We ran hybrid DFT (HSE06) on orthorhombic Mg$_{3}$HgS$_{4}$ (Pmn2$_{1}$, No. 31) and found that its theoretical band gap is 3.22 eV.
When monoclinic Sc$_{4}$Se$_{3}$S$_{2}$ (C2/m, No. 12) is calculated with DFT (r2SCAN), the density is 4.12 g/cm³, the energy above competing phases is 37 meV/atom, the cohesive energy is 5.31 eV/atom and the states at Fermi level is 0.42 per eV per atom.
We ran hybrid DFT (HSE06) on FrVBr3 (P63/mmc) and found that its sizes of the largest moments within atomic spheres (V) is 2.55 μB.
We ran DFT (r2SCAN) on tetragonal BaPt$_{2}$Zn$_{2}$ (I4/mmm, No. 139) and found that its permittivity at 633 nm (ε1) is -0.53 and its permittivity at 633 nm (ε2) is 14.
When triclinic GdCuAuGe$_{24}$Si$_{32}$P$_{5}$ (P1, No. 1) is calculated with DFT (r2SCAN) (remark: the magnetic order is undecided), the largest atomic moment is 7.00 μB, the magnetisation is 0.06 T and the lead of parallel spins over the best other order is 0.0 meV per magnetic atom.
When GdBiF6 (Amm2) is calculated with DFT (r2SCAN), the electron density of states mass is 26 m_e, the effective density of conduction states at 300 K is 3.4e+21 per cm³, the distance to the next conduction band of its spin is 0.00 eV, the distance to the conduction bottom of the other spin is 0.09 eV, the hole mass is 2.4 m_e and the hole density of states mass is 4.2 m_e.
We ran DFT (r2SCAN) on orthorhombic WPdPt$_{4}$ (Pmmm, No. 47) and found that its shear modulus is 102 GPa, its Young's modulus is 271 GPa, its Poisson ratio is 0.33, its density is 19.5 g/cm³, its hydrostatic bulk modulus is 268 GPa and its universal anisotropy index is 0.59.
We ran HSE06 on a learned potential's paths on O hopping between interstitial positions in α-Fe$_{2}$O$_{3}$ (R-3c, No. 167) (path: the easiest) and found that its migration barrier is 1.25 eV.
We ran r2SCAN+rVV10 on triclinic C$_{19}$H$_{11}$Br$_{2}$NO (P-1, No. 2) and found that its distance to the next valence band is 0.02 eV.
We ran r2SCAN+U+rVV10 on monoclinic MgFeCl$_{5}$ (C2/c, No. 15) and found that its energy above hull is 95 meV/atom and its density is 2.37 g/cm³.
When orthorhombic Si$_{4}$ON$_{4}$ (Pmc2$_{1}$, No. 26) is calculated with DFT (r2SCAN), the volume is 12.3 Å³/atom.
We ran revPBE+D3 on Be2C (Fm-3m) and found that its bulk modulus is 220 GPa.
We ran hybrid DFT (HSE06) on tetragonal Mg$_{4}$NbRh$_{5}$ (P4/mmm, No. 123) and found that its density of states within about 0.2 eV of the Fermi level is 0.323 states/eV per atom.
We ran DFT (r2SCAN) on trigonal Hf$_{3}$TiC$_{2}$Se$_{2}$ (P3m1, No. 156) and found that its plasma frequency is 2.80 eV, its rms Fermi velocity is 4.82 ×10⁵ m/s, its resistivity times mean free path is 34.6 ×10⁻¹⁶ Ω m², its lowest plasma frequency is 2.10 eV, its highest plasma frequency is 3.08 eV and its resistivity times mean free path along best axis is 28.0 ×10⁻¹⁶ Ω m².
We ran DFT (r2SCAN) on La4CuIn3 (P4/mmm) and found that its elastic constant (C11) is 65.3 GPa, its elastic constant (C12) is 36.5 GPa, its elastic constant (C13) is 45.6 GPa, its elastic constant (C33) is 64.1 GPa, its elastic constant (C44) is 32.6 GPa and its elastic constant (C66) is 32.8 GPa.
When the point defect V$_\text{Te}$ in tetragonal Rb$_{5}$LiO$_{2}$Te (P4/mmm, No. 123) (in the growth that favours it most) is calculated with r2SCAN+rVV10 with HSE06 band edges (remark: further charges may be stable), the formation energy with Fermi level at valence band top (charge +2) is -1.78 eV and the formation energy with Fermi level at valence band top (charge +1) is -1.21 eV.